| Crystal | Space group | Functional | Remark | Result |
|---|---|---|---|---|
| wurtzstannite Cu2ZnSnS4 | - | HSE06+SOC | - | undoped electrical conductivity over relaxation time along the a axis at 900 K 0.0031 ×10¹⁸ per Ω m s; b-axis electrical conductivity per relaxation time σ/τ of the undoped material at 900 K 0.0022 ×10¹⁸ per Ω m s; intrinsic electrical conductivity in the c direction divided by the relaxation time at 900 K 0.0030 ×10¹⁸ per Ω m s |
| Bi2Cu2O2TeS | No. 99 | r2SCAN+SOC | The undoped crystal's own electrons and holes change the coefficient by 10 μV/K or more up to 10²⁰ per cm³ at 300 K, up to 10²⁰ at 600 K and up to 10²¹ at 900 K, and the second set's often at heavier doping and lower temperature too. Those values hang on the gap, and on giving electrons and holes the same relaxation time. r2SCAN usually makes a gap too narrow. HSE06 gives these bands a gap of 0.27 eV | intrinsic σ/τ at 300 K 1.4 ×10¹⁸ per Ω m s; intrinsic σ/τ at 600 K 5.8 ×10¹⁸ per Ω m s; intrinsic σ/τ at 900 K 11 ×10¹⁸ per Ω m s |
| Mg2Rh5GaB2 | P4/mbm | r2SCAN+SOC | The undoped crystal's own electrons and holes change the coefficient by 10 μV/K or more up to 10²¹ per cm³ at 300 K, up to 10²¹ at 600 K and up to 10²¹ at 900 K, and the second set's often at heavier doping and lower temperature too. Those values hang on the overlap, and on giving electrons and holes the same relaxation time. r2SCAN can close a real gap | intrinsic σ/τ at 300 K 320 ×10¹⁸ per Ω m s; intrinsic σ/τ at 600 K 320 ×10¹⁸ per Ω m s; intrinsic σ/τ at 900 K 320 ×10¹⁸ per Ω m s |
| Cu2Te2Se5 | No. 12 | r2SCAN+SOC | The undoped crystal's own electrons and holes change the coefficient by 10 μV/K or more up to 10²¹ per cm³ at 300 K, up to 10²¹ at 600 K and up to 10²¹ at 900 K, and the second set's often at heavier doping and lower temperature too. Those values hang on the overlap, and on giving electrons and holes the same relaxation time. r2SCAN can close a real gap | undoped σ/τ along the least conducting axis at 300 K 8.4 ×10¹⁸ per Ω m s; undoped σ/τ along the least conducting axis at 600 K 12 ×10¹⁸ per Ω m s; undoped σ/τ along the least conducting axis at 900 K 15 ×10¹⁸ per Ω m s |
| Tl2Pt2O7 pyrochlore | - | r2SCAN+SOC | The undoped crystal's own electrons and holes change the coefficient by 10 μV/K or more up to 10¹⁹ per cm³ at 900 K, and the second set's often at heavier doping and lower temperature too. Those values hang on the gap, and on giving electrons and holes the same relaxation time. r2SCAN usually makes a gap too narrow. HSE06 gives these bands a gap of 1.70 eV | intrinsic σ/τ at 600 K 0.0010 ×10¹⁸ per Ω m s; intrinsic σ/τ at 900 K 0.031 ×10¹⁸ per Ω m s |
| In2Ga3As3S3 | Pmm2 | r2SCAN+SOC | - | intrinsic σ/τ at 900 K 0.0026 ×10¹⁸ per Ω m s |
| CaTi2SnO6 (calcium titanium tin oxide) | No. 38 | r2SCAN+SOC | - | undoped electrical conductivity over relaxation time along the a axis at 900 K 4.9e-05 ×10¹⁸ per Ω m s; b-axis electrical conductivity per relaxation time σ/τ of the undoped material at 900 K 5e-05 ×10¹⁸ per Ω m s; intrinsic electrical conductivity in the c direction divided by the relaxation time at 900 K 5.7e-05 ×10¹⁸ per Ω m s |
| Nb3TeI7 | No. 156 | HSE06+SOC | - | intrinsic σ/τ at 600 K 0.00014 ×10¹⁸ per Ω m s; intrinsic σ/τ at 900 K 0.0077 ×10¹⁸ per Ω m s |